Simulation summary

formula & space group & case & method & remark & result \\
\hline
monoclinic lithium hafnate (Li$_{2}$HfO$_{3}$) & C2/c, No. 15 & - & HSE & - & theoretical band gap 6.0 eV \\
tetragonal palladium(II) sulfide (PdS) & P4$_{2}$/mmc, No. 131 & (101) slab, d$_{slab}$ = 12.1 Å & DFT-LDA & doubtful: it includes the strain energy of another functional's geometry & surface energy 0.8 J/m² \\